First-principles data

According to G0W0 with the Wannier-Mott model (from r²SCAN), ordered Sn₀.₅Ge₀.₅Se (space group Pmc2₁) has an energy of the lowest-lying direct excitonic state at the G₀W₀+BSE level of 1.61 eV.